DFT results

antifluorite Mg2Sn, at T = 300 K
functional: DFT-r2SCAN
frequency below which phonons contribute 50% of κ_L in 100 nm grains: 76 cm⁻¹
frequency below which phonons contribute 90% of κ_L in 100 nm grains: 201 cm⁻¹

CrN2 (space group P-6m2), at T = 600 K
functional: DFT-r2SCAN
frequency below which phonons contribute 50% of κ_L in 100 nm grains: 285 cm⁻¹
frequency below which phonons contribute 90% of κ_L in 100 nm grains: 532 cm⁻¹

monoclinic CrI3, at T = 600 K
functional: r2SCAN+U+rVV10
frequency below which phonons contribute 50% of κ_L in 100 nm grains: 36 cm⁻¹
frequency below which phonons contribute 90% of κ_L in 100 nm grains: 85 cm⁻¹

Ag3Mg2PtO6 (space group C2/m), at T = 600 K
functional: DFT-r2SCAN
frequency below which phonons contribute 50% of κ_L in 100 nm grains: 75 cm⁻¹
frequency below which phonons contribute 90% of κ_L in 100 nm grains: 270 cm⁻¹

yavapaiite-type BaGe(PO4)2, at T = 300 K
functional: DFT-r2SCAN
frequency below which phonons contribute 50% of κ_L in 100 nm grains: 113 cm⁻¹
frequency below which phonons contribute 90% of κ_L in 100 nm grains: 354 cm⁻¹

CoNb2S6 (space group P-1), at 300 K
functional: r2SCAN+rVV10
frequency below which phonons contribute 50% of κ_L in 100 nm grains: 86 cm⁻¹
frequency below which phonons contribute 90% of κ_L in 100 nm grains: 205 cm⁻¹

LiCrW2O8 (space group C2/c), at T = 600 K
functional: r2SCAN+U
frequency below which phonons contribute 50% of κ_L in 100 nm grains: 72 cm⁻¹
frequency below which phonons contribute 90% of κ_L in 100 nm grains: 403 cm⁻¹

Ca6N2Te3 (space group R-3c), at T = 600 K
functional: r2SCAN+rVV10
frequency below which phonons contribute 50% of κ_L in 100 nm grains: 55 cm⁻¹
frequency below which phonons contribute 90% of κ_L in 100 nm grains: 202 cm⁻¹

PtAlO4 (space group I41md), at T = 600 K
functional: DFT-r2SCAN
frequency below which phonons contribute 50% of κ_L in 100 nm grains: 114 cm⁻¹
frequency below which phonons contribute 90% of κ_L in 100 nm grains: 256 cm⁻¹

ordered ZnGe0.5Si0.5N2 (space group I-4), at T = 300 K
functional: DFT-r2SCAN
frequency below which phonons contribute 50% of κ_L in 100 nm grains: 114 cm⁻¹
frequency below which phonons contribute 90% of κ_L in 100 nm grains: 180 cm⁻¹

Cu3TaTe4 (space group P-43m), at 600 K
functional: r2SCAN+rVV10
frequency below which phonons contribute 50% of κ_L in 100 nm grains: 38 cm⁻¹
frequency below which phonons contribute 90% of κ_L in 100 nm grains: 77 cm⁻¹

Zn2TeSe (space group Cm), at 300 K
functional: r2SCAN+rVV10
frequency below which phonons contribute 50% of κ_L in 100 nm grains: 53 cm⁻¹
frequency below which phonons contribute 90% of κ_L in 100 nm grains: 104 cm⁻¹

Rb2AgVS4 (space group Fddd), at T = 300 K
functional: r2SCAN+rVV10
frequency below which phonons contribute 50% of κ_L in 100 nm grains: 33 cm⁻¹
frequency below which phonons contribute 90% of κ_L in 100 nm grains: 101 cm⁻¹

YPSe2S2 (space group P-1), at T = 300 K
functional: r2SCAN+rVV10
frequency below which phonons contribute 50% of κ_L in 100 nm grains: 39 cm⁻¹
frequency below which phonons contribute 90% of κ_L in 100 nm grains: 116 cm⁻¹

Rb2Pt3S4 (space group Fmmm), at T = 600 K
functional: r2SCAN+rVV10
frequency below which phonons contribute 50% of κ_L in 100 nm grains: 63 cm⁻¹
frequency below which phonons contribute 90% of κ_L in 100 nm grains: 161 cm⁻¹

rhombohedral BiI3 (space group R-3), at 300 K
functional: r2SCAN+rVV10
frequency below which phonons contribute 50% of κ_L in 100 nm grains: 22 cm⁻¹
frequency below which phonons contribute 90% of κ_L in 100 nm grains: 55 cm⁻¹

RbSc5Te8 (space group C2/m), at T = 600 K
functional: r2SCAN+rVV10
frequency below which phonons contribute 50% of κ_L in 100 nm grains: 49 cm⁻¹
frequency below which phonons contribute 90% of κ_L in 100 nm grains: 197 cm⁻¹

SrLu2O4 (space group Fd-3m), at T = 300 K
functional: DFT-r2SCAN
frequency below which phonons contribute 50% of κ_L in 100 nm grains: 62 cm⁻¹
frequency below which phonons contribute 90% of κ_L in 100 nm grains: 174 cm⁻¹